At the a fit to the RPA's screening (on r2SCAN's bands) level, BaSi₇P₁₀ (P1, triclinic) shows an inverse screening length of 1.25 Å⁻¹.
According to r2SCAN+rVV10, MoTeSe (P3̄m1, trigonal) has a cell volume per atom of 23.2 Å³ per atom.
According to r2SCAN shifted to the HSE06 gap, ScLi₂IO₆ (R3, rhombohedral) has a lowest photon energy with direct absorption coefficient α_dir ≥ 1 μm⁻¹ of 4.98 eV, a computed onset–gap separation (E_onset − E_gap) of 0.31 eV, a lowest photon energy with direct absorption coefficient α_dir ≥ 10 μm⁻¹ of 5.40 eV, an absorption coefficient at 589 nm from direct transitions of 0.00 per μm and an ideal solar cell efficiency for a 0.5 μm thick absorber with direct absorption only of 0.0 %.
At the r2SCAN level, EuFe2P2 (I4/mmm) shows a nearest-neighbour bond length d(Fe–P) of 2.27 angstrom and a nearest-neighbour bond length d(Eu–P) of 3.15 angstrom.
At the r2SCAN+rVV10 level, Ba2La2Se5 (Cmce) (at 300 K) shows a lattice thermal conductivity (κl) along [100] of 1.3 W m-1 K-1, a lattice thermal conductivity along the b axis of 1.2 W m-1 K-1 and a phonon thermal conductivity parallel to c of 1.4 W m-1 K-1.
According to r2SCAN+rVV10, Tl2CeSe3 (C2/m) has a cell volume per atom of 30.3 Å³ per atom.
At the r2SCAN+SOC level, IrTl₂LiCl₆ (P3̄m1, trigonal) shows a spin-splitting energy ΔE (VB) of 0.00 meV, a valence-band spin-splitting constant of 0.00 eV Å, a spin splitting ΔCB of 0.00 meV and a conduction-band spin-splitting constant α of 0.00 eV Å.
At the r2SCAN and HSE06 level, Gd₄Na₅Si₄O₁₆F (I4̄, tetragonal) (remark: signs depend on the cell's orientation) shows a piezoelectric charge coefficient d14 of -1.3 pC/N, a piezoelectric charge coefficient d15 of -0.2 pC/N, a piezoelectric charge coefficient d31 of -2.5 pC/N and a piezoelectric charge coefficient d36 of -5.1 pC/N.
At the PBEsol+DMFT at 600 K with a fixed double counting, paramagnetic level, sulvanite-type NbCu₃S₄ (on the r2SCAN structure) shows a computed band gap of 1.60 eV.
According to r2SCAN, Zn₂Mg₃O₅ (Cmc2₁, orthorhombic) has a net magnetic moment μ of 0.00 Bohr magnetons per atom.
At the r2SCAN level, Ag₄Y₅La (P4/mmm, tetragonal) shows a ρλ along the worst axis of 30.0 ×10⁻¹⁶ Ω m².
At the r2SCAN with HSE06 band edges level, Fe on Sn's site in Cu4CdZnSn2S8 (P-42m) (site 1d at 0.5 0.5 0, in the growth that favours it most) (remark: further charges may be stable) shows a formation energy at the VBM for charge state 0 of 1.14 eV, a formation energy at the VBM for charge state -1 of 1.26 eV and a formation energy at the VBM for charge state -2 of 3.04 eV.
At the B3LYP level, C14 ZrAl2 (P63/mmc) shows a cell volume per atom of 17.9 Å³ per atom.
At the r2SCAN level, Ni₄Hf₃Sb₄ (I4̄2m, tetragonal) shows a Vzz(Ni) of -2.50 ×10²¹ V/m², an EFG asymmetry parameter η at the Ni site of 0.09, a magnitude of the Ni quadrupole coupling constant of 9.78 MHz and a max. NQR freq. (Ni) of 4.89 MHz.
According to PBEsol, Ga₂Ru₄MnMg (P4/mmm, tetragonal) (at 5 GPa) has a net magnetic moment μ of 0.25 Bohr magnetons per atom.
According to r2SCAN+SOC, ZrAg₃Cl₇ (Cm, monoclinic) has a spin-splitting energy ΔE (VB) of 15 meV and a spin splitting ΔCB of 0.00 meV.